First-principles data

barium bismuth oxide Ba4Bi2O (I4mm), Bi_i center, at the chemical potential limit most favorable to the defect / r2SCAN+rVV10 with HSE06 band edges (remark: further charges may be stable) / formation energy with Fermi level at valence band top (charge +1) 1.21 eV / formation energy with Fermi level at valence band top (charge 0) 1.43 eV
lithium praseodymium tungsten oxide LiPrW2O8 (P-1) / HSE (remark: 4f levels left out) / calculated least direct gap 5.10 eV / calculated band gap with spin-orbit coupling 4.93 eV